Computed values

## In0.3125Ga0.6875As0.375P0.625/AlGaAs (Al fraction 0.4375) heterostructure on a (001) In0.125Al0.875As substrate
HSE06+SOC results
electron barrier from the first layer into the second: 0.286 eV
hole barrier from the first layer into the second: 0.0149 eV
calculated first layer's gap: 1.46 eV
calculated second layer's gap: 1.76 eV